Computed values

SevenNet-0 (machine-learned potential) gives AuRhO₂ (P6₃/mmc) a unit cell volume (8 atoms) of 106.6 Å³. r²SCAN+rVV10 gives V₂Mn₃As₃ (P6₃/mcm) a unit cell volume (16 atoms) of 238.1 Å³. r²SCAN+U predicts that Na5Fe3O8 (Cmm2) has a unit cell volume (Z = 2) of 340.8 Å³. AM05 gives wurtzite GaN a unit cell volume (4 atoms) of 45.38 Å³. GGA-PBEsol predicts that Sc₂OS₂ (P4/nmm) has a unit cell volume of 167.6 Å³ and a number of formula units Z of 2. MACE-MPA-0 (machine-learned potential) predicts that A15 Mo3Al (Pm-3n) has a unit cell volume of 122.6 Å³ and a number of formula units Z of 2. GGA-PBEsol predicts that Pb3SnZnTe5 (R3m) has a unit cell volume (hexagonal axes, 30 atoms) of 918.9 Å³. PET-OMat-S (machine-learned potential) predicts that Pb₂HfTiO₆ (P4mm) has a unit cell volume of 139.0 Å³, a number of formula units Z of 1 and a volume per atom of 13.90 Å³. GGA-PBEsol predicts that SrNiO₃ (P6₃mc) has a unit cell volume (Z = 2) of 118.7 Å³. GGA-PBEsol gives YNi₂B₂ (C2/c) a unit cell volume (Z = 4) of 236.3 Å³ and a volume per atom of 11.81 Å³. optB86b-vdW predicts that NbPt₂ (Immm) has a unit cell volume of 95.58 Å³, a number of formula units Z of 2 and a volume per atom of 15.93 Å³. r²SCAN gives In(TeO₃)Br (Pmn2₁) a unit cell volume of 263.5 Å³, a number of atoms in the cell of 12 and a volume per atom of 21.96 Å³. EAM (force field) gives AgCuAl₃ (Cm) (remark: doubtful: it relaxed to a cell whose proportions differ from the given one's by over 8%) a unit cell volume (Z = 2) of 158.4 Å³ and a volume per atom of 15.84 Å³. SevenNet-l3i5 (machine-learned potential) gives Sc₃In₃Sb₂Te₄ (P1̄) a unit cell volume (12 atoms) of 349.0 Å³ and a volume per atom of 29.08 Å³. r²SCAN predicts that Ga₂O₃ (Ia3̄) has a unit cell volume of 795.2 Å³ and a number of atoms in the cell of 80. rVV10 predicts that TaMoTe₄ (Pmn2₁) has a unit cell volume (Z = 2) of 325.0 Å³.